Simulation summary

Task: estimate the r2SCAN result for ordered W0.5Mo0.5 in Cmmm, #65.
Answer: unit cell volume 63.12 Å³, number of atoms in the cell 4 and volume per atom 15.78 Å³

Task: estimate the LDA result for In6BiSb2Se3 in C2/m, #12.
Answer: cell volume (Z = 2) 616.8 Å³